Calculated properties

Q: What does PET-OMAD-S (machine-learned potential) give for Al2PAs [P3m1]?
A: The unit-cell volume is 86.54 Å³ and the number of formula units Z is 1.

Task: estimate the GGA-PBE result for PdNiGeSi [Pm, monoclinic].
Answer: unit-cell volume (8 atoms) 116.1 Å³ and volume per atom 14.52 Å³

Task: estimate the r²SCAN result for CsKAgPO4 [Pnma, orthorhombic].
Answer: unit-cell volume 576.3 Å³, number of formula units Z 4 and volume per atom 18.01 Å³

Q: What does GGA-PBEsol give for InSbO4 [P-4m2]?
A: The unit-cell volume (6 atoms) is 68.38 Å³.

Task: estimate the PET-MAD-S 1.6 (machine-learned potential) result for YScAs [P4/nmm, tetragonal].
Answer: unit-cell volume 134.2 Å³, number of formula units Z 2 and volume per atom 22.37 Å³

Q: What does GGA-PBE give for Mo6Fe11B5 [C2/m, monoclinic]?
A: The unit-cell volume (Z = 2) is 483.6 Å³ and the volume per atom is 10.99 Å³.

Task: estimate the GGA-PBEsol result for Hf4WSi5 [R-3m].
Answer: unit-cell volume (hexagonal axes) 537.4 Å³, number of formula units Z 3 and volume per atom 17.91 Å³

Q: What does r²SCAN+rVV10 give for NaH2S3 [P1, triclinic]?
A: The unit-cell volume (Z = 2) is 218.6 Å³.

Q: What does PET-OMat-S (machine-learned potential) give for Ca4AgPd3Zn2 [C2, monoclinic]?
A: The unit-cell volume (20 atoms) is 448.9 Å³.

Task: estimate the LDA result for Cd3SnS4 [P4/mmm].
Answer: unit-cell volume (Z = 1) 159.0 Å³

Q: What does GGA-PBEsol give for ordered AlSb0.25As0.75 [P-43m, cubic]?
A: The unit-cell volume is 195.5 Å³, the number of atoms in the cell is 8 and the volume per atom is 24.44 Å³.

Task: estimate the SCAN result for zinc-blende GaP [F-43m].
Answer: unit-cell volume (8 atoms) 164.1 Å³

Q: What does MACE-MPA-0 (machine-learned potential) give for Hf2TaNbC4 [P4/mmm]?
A: The unit-cell volume is 95.13 Å³ and the number of atoms in the cell is 8.

Q: What does r²SCAN+D4 give for Ti6O3Te4I2 [Immm, orthorhombic]?
A: The unit-cell volume (30 atoms) is 696.9 Å³.

Task: estimate the r²SCAN+rVV10 result for PdCO3 [Pnma, orthorhombic].
Answer: unit-cell volume 235.4 Å³ and number of formula units Z 4

Task: estimate the GGA-PBEsol result for dicalcium cuprate [Immm, orthorhombic].
Answer: unit-cell volume 146.5 Å³ and number of atoms in the cell 12